Calculated properties

Q: What does r2SCAN+rVV10 give for orthorhombic MgBr$_{2}$·H$_{2}$O (Pnma, No. 62)?
A: The cell volume (Z = 4) is 413.8 Å³.

Task: estimate the SevenNet-0 (machine-learned potential) result for hexagonal LiIr$_{6}$P$_{4}$ (P$\bar{6}$m2, No. 187).
Answer: cell volume 157.9 Å³ and number of formula units Z 1

Task: estimate the rVV10 result for triclinic HfZrSn$_{2}$Se$_{8}$ (P$\bar{1}$, No. 2).
Answer: cell volume 325.3 Å³ and number of atoms in the cell 12

Q: What does rev-vdW-DF2 give for orthorhombic BaMgCdSb$_{2}$ (Pnma, No. 62)?
A: The cell volume is 629.4 Å³ and the number of atoms in the cell is 20.

Task: estimate the DFT-r2SCAN result for Pd2CuAg5 (P4/mmm).
Answer: cell volume 127.5 Å³ and number of formula units Z 1

Q: What does PBEsol+D3 give for Pb2CdI6 (P3m1)?
A: The cell volume (Z = 1) is 327.5 Å³.

Q: What does r2SCAN+D4 give for tetragonal O (I4/mmm, No. 139)?
A: The cell volume (4 atoms) is 41.34 Å³.

Task: estimate the DFT-r2SCAN result for tetragonal ScPdPtCu (I$\bar{4}$m2, No. 119).
Answer: cell volume 121.7 Å³, number of formula units Z 2 and volume per atom 15.21 Å³

Q: What does SevenNet-l3i5 (machine-learned potential) give for tetragonal CuO (P4$_{2}$/mmc, No. 131)?
A: The cell volume (Z = 2) is 44.53 Å³.

Q: What does DFT-PBEsol give for tetragonal ZnCdTe$_{2}$ (P$\bar{4}$m2, No. 115)?
A: The cell volume is 123.7 Å³, the number of formula units Z is 1 and the volume per atom is 30.92 Å³.

Q: What does DFT-PBEsol give for VWC2 (R-3m)?
A: The cell volume (hexagonal axes) is 114.6 Å³ and the number of atoms in the cell is 12.

Task: estimate the WC result for monoclinic Ta$_{3}$VO$_{10}$ (Pm, No. 6).
Answer: cell volume 184.2 Å³ and number of formula units Z 1